Computed values

As1 Cu1 Ga2 Te2 (#119) by HSE06+SOC -> intrinsic Saa(600 K) -415 μV K⁻¹, intrinsic Saa(900 K) -300 μV K⁻¹, undoped thermopower at 600 K with ∇T along c -427 μV K⁻¹, undoped thermopower at 900 K with ∇T along c -272 μV K⁻¹